Computed values

Formula, Case, Functional, Remark, Result
LaSiO glass (atomic ratio La:Si:O = 18.2:18.2:63.6), "substitutional F impurity at the O site, mean over sites, Fermi level at the valence band's top, against F2 molecules and O2 molecules", HSE06, this method failed its lab check; a learned potential made the glass; the carrier often lies away from the defect, defect formation enthalpy in charge state 0 1.01 eV; defect formation enthalpy in charge state -1 5.52 eV
TeO glass (atomic ratio Te:O = 33.3:66.7), "Na in an interstitial position, mean over sites, Fermi level at the valence band's top, against bcc Na", r2SCAN, the same calculation in HSE06 failed its lab check; a learned potential made the glass, defect formation enthalpy in charge state +1 -3.33 eV; defect formation enthalpy in charge state 0 -0.81 eV
amorphous SrTiO3, "In on Ti's site, mean over sites, Fermi level at the valence band's top, against tetragonal In and ω-Ti", r2SCAN, the same calculation in HSE06 failed its lab check; a learned potential made the glass, defect formation enthalpy in charge state 0 7.33 eV; defect formation enthalpy in charge state -1 7.61 eV; defect formation enthalpy in charge state -2 11.24 eV; defect formation enthalpy in charge state -3 14.23 eV
TaO glass (atomic ratio Ta:O = 28.6:71.4), "substitutional Si impurity at the Ta site, mean over sites, Fermi level at the valence band's top, against Si and bcc Ta", r2SCAN, the same calculation in HSE06 failed its lab check; a learned potential made the glass, defect formation enthalpy in charge state 0 3.32 eV; defect formation enthalpy in charge state -1 3.84 eV; defect formation enthalpy in charge state -2 7.65 eV; defect formation enthalpy in charge state -3 11.65 eV
amorphous ZrO2, "La on Zr's site, mean over sites, Fermi level at the valence band's top, against double hcp La and ω-Zr", r2SCAN, the same calculation in HSE06 failed its lab check; a learned potential made the glass, defect formation enthalpy in charge state 0 3.17 eV; defect formation enthalpy in charge state -1 3.52 eV
amorphous Ga2O3, "interstitial H, mean over sites, Fermi level at the valence band's top, against H2 molecules", r2SCAN, the same calculation in HSE06 failed its lab check; a learned potential made the glass, defect formation enthalpy in charge state +1 -2.46 eV; defect formation enthalpy in charge state -1 3.40 eV
amorphous SnO2, "interstitial O, mean over sites, Fermi level at the valence band's top, against O2 molecules", HSE06, this method failed its lab check; a learned potential made the glass, defect formation enthalpy in charge state +1 -0.33 eV; defect formation enthalpy in charge state 0 1.14 eV; defect formation enthalpy in charge state -1 3.52 eV; defect formation enthalpy in charge state -2 5.08 eV
SiO glass (atomic ratio Si:O = 33.3:66.7), "Co in an interstitial position, mean over sites, Fermi level at the valence band's top, against fcc Co", r2SCAN, the same calculation in HSE06 failed its lab check; a learned potential made the glass, defect formation enthalpy in charge state +2 -1.70 eV; defect formation enthalpy in charge state +1 -0.38 eV; defect formation enthalpy in charge state 0 3.99 eV